{"compound": "yttrium barium copper oxide", "space_group": "Pmmm, no. 47", "method": "r2SCAN+rVV10", "spin magnetic moment μS on the copper atom [μ_B]": 0.40}